Computed values

| formula | functional | electronic heat capacity coefficient [mJ/(mol K²)] | experiment |
|---|---|---|---|
| marcasite-type CoSe2 | PBEsol+DMFT | 11.739 | CoSe2 (phase not stated): Sommerfeld coefficient = 18 mJ/(mol K²) (single crystal) |